K4AgBiSe (Imma) by r2SCAN+rVV10 → volume of the unit cell (28 atoms) 988.4 Å³
Nb2Rh2AsP (P21/m) by DFT-PBEsol → unit cell volume 174.4 Å³, number of formula units Z 2
τ-Co20Al3B6 by DFT (r2SCAN) → cell volume 1124 Å³, number of atoms in the cell 116
Ir4Rh6NiPt3 (P1) by DFT (r2SCAN) → unit cell volume 195.9 Å³, number of formula units Z 1, volume per atom 13.99 Å³
Bi2SeSCl2 (Pmc21) by PET-OMat-S+D3(BJ) (machine-learned potential) → unit-cell volume (12 atoms) 321.6 Å³
W7Mn2Pt3 (P4/mmm) by DFT (r2SCAN) → conventional cell volume 186.2 Å³, number of atoms in the cell 12
LiBaSF (P4/nmm) by DFT (r2SCAN) → conventional cell volume 159.4 Å³, number of formula units Z 2
CuFeF6 (R-3) by r2SCANh → unit cell volume (hexagonal axes, Z = 3) 287.5 Å³